Calculated properties

GaAs1−xPx (x = 0.0625)/GaAs1−xPx (x = 0.25) heterojunction, (001) orientation, at the in-plane lattice constant of GaAs; HSE06 with spin–orbit coupling; electron barrier from the first layer into the second 0.097 eV; hole barrier from the first layer into the second 0.055 eV; calculated first layer's gap 1.354 eV; calculated second layer's gap 1.506 eV
NaxAg1−xTaO3 (x = 0.5)/NaTaO3 heterojunction, (001) orientation, at the in-plane lattice constant of NaTaO3; a dielectric-dependent hybrid with spin–orbit coupling (remark: this method failed a lab check: barrier for electrons); electron barrier from the first layer into the second 0.136 eV
ZnO/CdxZn1−xO (x = 0.125) heterojunction, (0001) orientation, at the in-plane lattice constant of ZnO; HSE06 with spin–orbit coupling; electron barrier from the first layer into the second -0.299 eV; calculated first layer's gap 2.472 eV; calculated second layer's gap 2.120 eV
PbZrO3/LaScxLu1−xO3 (x = 0.25) heterojunction, (001) orientation, at the in-plane lattice constant of LaSc0.25Lu0.75O3; a dielectric-dependent hybrid with spin–orbit coupling (remark: this method failed a lab check: barrier for electrons); electron barrier from the first layer into the second 2.505 eV
InAs1−xPx (x = 0.375)/InxAl1−xP (x = 0.625) heterojunction, (001) orientation, at the in-plane lattice constant of In0.875Ga0.125P; HSE06 with spin–orbit coupling; electron barrier from the first layer into the second 0.803 eV; hole barrier from the first layer into the second 0.548 eV; calculated first layer's gap 0.704 eV; calculated second layer's gap 2.055 eV
AlAs/InxGa1−xAs (x = 0.0625) heterojunction, (001) orientation, at the in-plane lattice constant of GaAs; HSE06 with spin–orbit coupling; electron barrier from the first layer into the second -0.168 eV; hole barrier from the first layer into the second -0.612 eV; calculated first layer's gap 1.971 eV; calculated second layer's gap 1.191 eV
In0.875Al0.125P0.875Sb0.125/InAs1−xSbx (x = 0.1875) heterojunction, (001) orientation, at the in-plane lattice constant of InAs; HSE06 with spin–orbit coupling; electron barrier from the first layer into the second -0.469 eV; hole barrier from the first layer into the second -0.307 eV; calculated first layer's gap 0.889 eV; calculated second layer's gap 0.112 eV
GaAs/AlP1−xSbx (x = 0.25) heterojunction, (110) orientation, at the in-plane lattice constant of GaAs; HSE06 with spin–orbit coupling; electron barrier from the first layer into the second -0.131 eV; hole barrier from the first layer into the second 0.367 eV; calculated first layer's gap 1.304 eV; calculated second layer's gap 1.540 eV
LaGaO3/YxBi1−xScO3 (x = 0.5) heterojunction, (001) orientation, at the in-plane lattice constant of Y0.5Bi0.5ScO3; a dielectric-dependent hybrid with spin–orbit coupling (remark: this method failed a lab check: barrier for electrons); electron barrier from the first layer into the second -0.383 eV
β-Al0.5In0.5GaO3/β-AlIn0.5Ga0.5O3 on β-AlIn0.5Ga0.5O3(001); a dielectric-dependent hybrid with spin–orbit coupling; electron barrier from the first layer into the second 0.119 eV; calculated first layer's gap 4.76 eV; calculated second layer's gap 5.13 eV
GaP1−xSbx (x = 0.3125)/AlxGa1−xAs (x = 0.3125) heterojunction, (001) orientation, at the in-plane lattice constant of Al0.3125Ga0.6875As; HSE06 with spin–orbit coupling; electron barrier from the first layer into the second -0.073 eV; hole barrier from the first layer into the second 0.343 eV; calculated first layer's gap 1.443 eV; calculated second layer's gap 1.713 eV
InAs/AlAs0.125Sb0.875 on InAs(001); HSE06 with spin–orbit coupling; electron barrier from the first layer into the second 1.354 eV; hole barrier from the first layer into the second -0.157 eV; calculated first layer's gap 0.300 eV; calculated second layer's gap 1.497 eV
Zn0.625Cd0.375Se/Cd0.5625Mg0.4375S on Zn0.625Cd0.375Se(001); HSE06 with spin–orbit coupling; electron barrier from the first layer into the second 0.163 eV; hole barrier from the first layer into the second 0.931 eV; calculated first layer's gap 1.853 eV; calculated second layer's gap 2.946 eV
Al0.3125Ga0.6875N/Al0.5Ga0.5N on GaN(0001); HSE06 with spin–orbit coupling; electron barrier from the first layer into the second 0.233 eV; calculated first layer's gap 3.795 eV; calculated second layer's gap 4.121 eV
Al0.8125Ga0.1875As0.9375P0.0625/GaAs heterojunction, (001) orientation, at the in-plane lattice constant of GaAs; HSE06 with spin–orbit coupling; electron barrier from the first layer into the second -0.174 eV; hole barrier from the first layer into the second -0.506 eV; calculated first layer's gap 1.984 eV; calculated second layer's gap 1.304 eV
LaGaxSc1−xO3 (x = 0.25)/SrSnO3 heterojunction, (001) orientation, at the in-plane lattice constant of SrHf0.25Sn0.75O3; a dielectric-dependent hybrid with spin–orbit coupling (remark: this method failed a lab check: barrier for electrons); electron barrier from the first layer into the second -2.697 eV
Cd0.75Mg0.25Se0.6875Te0.3125/GaSb heterojunction, (110) orientation, at the in-plane lattice constant of GaSb; HSE06 with spin–orbit coupling (remark: this method failed a lab check: barrier for electrons); electron barrier from the first layer into the second 0.295 eV